DFT results

CoB2O4 (space group C2/c), double counting: following, bands: pbesol, kelvin: 600; PBEsol+DMFT at 600 K; share of the density of states projected onto magnetic ions at the poorer gap edge in dynamical mean-field theory (0 if there is no gap or a wide band sets it) 87 %
Dy2Mo2O7 pyrochlore, j: 0.1, double counting: following, bands: pbesol, kelvin: 600; PBEsol+DMFT at 600 K with J = 0.1 eV (remark: 4f levels left out); share of the density of states projected onto magnetic ions at the poorer gap edge in dynamical mean-field theory (0 if there is no gap or a wide band sets it) 0.00 %
Chevrel phase LiMo6Se8; PBEsol+DMFT at 600 K with a fixed double counting; share of the density of states projected onto magnetic ions at the poorer gap edge in dynamical mean-field theory (0 if there is no gap or a wide band sets it) 0.00 %
Ti6CO2 (space group P-31m); PBEsol+DMFT at 600 K with a fixed double counting; share of the density of states projected onto magnetic ions at the poorer gap edge in dynamical mean-field theory (0 if there is no gap or a wide band sets it) 0.00 %
Ti4TaRe (space group C2/m); PBEsol+DMFT at 600 K with a fixed double counting; share of the density of states projected onto magnetic ions at the poorer gap edge in dynamical mean-field theory (0 if there is no gap or a wide band sets it) 0.00 %
Ni3CdGe2 (space group P6/mmm); PBEsol+DMFT at 600 K with a fixed double counting; share of the density of states projected onto magnetic ions at the poorer gap edge in dynamical mean-field theory (0 if there is no gap or a wide band sets it) 0.00 %
Mn5Ni5Ga2 (space group Amm2), double counting: fixed, bands: r2scan, kelvin: 600; r²SCAN+DMFT at 600 K with a fixed double counting; share of the density of states projected onto magnetic ions at the poorer gap edge in dynamical mean-field theory (0 if there is no gap or a wide band sets it) 0.00 %; site-averaged persistent magnetic moment μ_Mn in DMFT 3.56 μB
LiCo2Ge (space group Fm-3m), double counting: fixed, bands: r2scan, kelvin: 600; r²SCAN+DMFT at 600 K with a fixed double counting; share of the density of states projected onto magnetic ions at the poorer gap edge in dynamical mean-field theory (0 if there is no gap or a wide band sets it) 0.00 %
NiPd (space group P4/nmm); PBEsol+DMFT at 600 K with a fixed double counting; share of the density of states projected onto magnetic ions at the poorer gap edge in dynamical mean-field theory (0 if there is no gap or a wide band sets it) 0.00 %
V2Fe3RuBeSi (space group Pmm2), double counting: fixed, bands: pbesol, kelvin: 600; PBEsol+DMFT at 600 K with a fixed double counting; share of the density of states projected onto magnetic ions at the poorer gap edge in dynamical mean-field theory (0 if there is no gap or a wide band sets it) 0.00 %
Co2Si (space group Pnma); PBEsol+DMFT at 600 K with a fixed double counting; share of the density of states projected onto magnetic ions at the poorer gap edge in dynamical mean-field theory (0 if there is no gap or a wide band sets it) 0.00 %
MnO3 (manganese(VI) oxide) (space group P2/c), double counting: fixed, bands: pbesol, kelvin: 600; PBEsol+DMFT at 600 K with a fixed double counting; share of the density of states projected onto magnetic ions at the poorer gap edge in dynamical mean-field theory (0 if there is no gap or a wide band sets it) 0.00 %; site-averaged persistent magnetic moment μ_Mn in DMFT 0.38 μB
Ba2TiVO6 (space group I41/amd), double counting: following, bands: r2scan, kelvin: 600; r²SCAN+DMFT at 600 K; share of the density of states projected onto magnetic ions at the poorer gap edge in dynamical mean-field theory (0 if there is no gap or a wide band sets it) 0.00 %
ordered Zr0.25Ti0.75As (space group P3m1); PBEsol+DMFT at 600 K with a fixed double counting; share of the density of states projected onto magnetic ions at the poorer gap edge in dynamical mean-field theory (0 if there is no gap or a wide band sets it) 0.00 %
alpha-vanadia; PBEsol+DMFT at 600 K; share of the density of states projected onto magnetic ions at the poorer gap edge in dynamical mean-field theory (0 if there is no gap or a wide band sets it) 0.00 %
Z-phase CrTaN (space group P4/nmm); PBEsol+DMFT at 600 K; share of the density of states projected onto magnetic ions at the poorer gap edge in dynamical mean-field theory (0 if there is no gap or a wide band sets it) 0.00 %
TiOsGe (space group Ima2); r²SCAN+DMFT at 600 K with a fixed double counting; share of the density of states projected onto magnetic ions at the poorer gap edge in dynamical mean-field theory (0 if there is no gap or a wide band sets it) 0.00 %
Cr5Co3P4 (space group Pm), double counting: fixed, bands: r2scan, kelvin: 600; r²SCAN+DMFT at 600 K with a fixed double counting; share of the density of states projected onto magnetic ions at the poorer gap edge in dynamical mean-field theory (0 if there is no gap or a wide band sets it) 0.00 %
TiTa7Fe4Ir6Sn8 (space group R3m); r²SCAN+DMFT at 600 K with a fixed double counting; share of the density of states projected onto magnetic ions at the poorer gap edge in dynamical mean-field theory (0 if there is no gap or a wide band sets it) 0.00 %